Simulation summary

| formula | symmetry | case | theory | result |
|---|---|---|---|---|
| calcite-type MgCO3 | - | H interstitial (H_{i}) | r²SCAN+rVV10, against HSE06's band edges | defect's deepest level, from the nearer band edge 3.27 eV; defect's donor level, below the conduction-band bottom 3.27 eV; defect's acceptor level, above the valence-band top 3.91 eV; formation energy of interstitial H⁺ at the valence-band top -1.41 eV |
| Cd2TeSe | P-4m2 | Na on Cd's site | r²SCAN+rVV10, against HSE06's band edges | defect's deepest level, from the nearer band edge 0.28 eV; defect's acceptor level, above the valence-band top 0.28 eV; peak energy of the acceptor's emission 0.86 eV |